Computed values

crystal, symmetry, system, functional, remark, result
LaTmO3, Pnma, interstitial O, r2SCAN with HSE06 band edges, 4f levels left out, E_CBM - E(2+/1+) 6.33 eV; E(1+/0) - E_VBM 0.75 eV; E_CBM - E(1+/0) 5.70 eV; E(0/2−) - E_VBM 2.17 eV; E_CBM - E(0/2−) 4.28 eV
Ge4TeSe3, R3m, F on Se's site, HSE06 hybrid DFT, -, E_CBM - E(1+/0) 0.00 eV